Computed values

With r²SCAN + spin-orbit coupling, we obtain for holes in Pd3Pb2S2 (space group R-3m) (remark: The undoped crystal's own electrons and holes change the coefficient by 10 μV/K or more up to 10²¹ per cm³ at 300 K, up to 10²¹ at 600 K and up to 10²¹ at 900 K, and the second set's often at heavier doping and lower temperature too. Those values, of which some even have their sign reversed, hang on the overlap, and on giving electrons and holes the same relaxation time. r2SCAN can close a real gap) a Seebeck coefficient at 900 K and a carrier concentration of 1e+18 cm⁻³ of -38 μV K⁻¹, a Seebeck coefficient at 900 K and a carrier concentration of 1e+19 cm⁻³ of -38 μV K⁻¹, a Seebeck coefficient at 900 K and a carrier concentration of 1e+20 cm⁻³ of -35 μV K⁻¹ and a Seebeck coefficient at 900 K and a carrier concentration of 1e+21 cm⁻³ of -4 μV K⁻¹.